Simulation summary

Compound; Functional; Highest Γ-point phonon frequency without LO–TO splitting (HSE06) [cm-1]; Raman scattering efficiency of the strongest peak above 50 cm⁻¹ (HSE06) [10⁻⁹ per cm and steradian]; HSE06-calculated total Raman efficiency S_tot for shifts above 50 cm⁻¹ without LO lines [10⁻⁹ per cm and steradian]; Area of the most intense Raman band as a percentage of the total spectral area (HSE06) [%]; experiment
R-phase bismuth ferrite; HSE06; 674; 799.7; 3057.4; 26; highest zone-centre phonon = 525 cm⁻¹ (rhombohedral R3c, bulk sample, E mode, Raman spectroscopy)